## FeCoMn2 (Fm-3m)
DFT-PBEsol results
volume of the unit cell: 173.6 Å³
number of formula units Z: 4
volume per atom: 10.85 Å³

## AlO<sub>3</sub>Y (R-3c, no. 167)
PET-OMat-S (machine-learned potential) results
unit-cell volume (hexagonal axes, Z = 6): 310.7 Å³

## C<sub>4</sub>H<sub>8</sub>MgN<sub>2</sub>O<sub>8</sub>S (P-1, no. 2)
r²SCAN+rVV10 results
volume of the conventional unit cell: 483.4 Å³
number of formula units Z: 2

## MoReSe4 (Cm)
PBE+D3(BJ) results
unit cell volume: 234.6 Å³
number of formula units Z: 2

## AuSnSb (F-43m)
DFT (LDA) results
cell volume: 297.1 Å³
number of formula units Z: 4

## K<sub>4</sub>MnO<sub>14</sub>V<sub>4</sub>Zn (P4<sub>2</sub>/m, no. 84)
r²SCAN+U results
conventional cell volume: 803.0 Å³
number of atoms in the cell: 48
volume per atom: 16.73 Å³

## AuPd2Zn (P4/mmm)
DFT-r2SCAN results
volume of the unit cell (4 atoms): 60.97 Å³

## GeSi<sub>7</sub> (C2/m, no. 12)
r²SCAN-L results
conventional cell volume: 345.8 Å³
number of formula units Z: 2